Computed values

crystal & symmetry & method & mean free path of electrons at 300 K [nm] & phonon-limited resistivity at 300 K [μΩ cm] \\
\hline
Zr$_4$GaC$_2$ & Cmcm & phonons alone in r²SCAN, at 300 K & 4.8 & 38.07 \\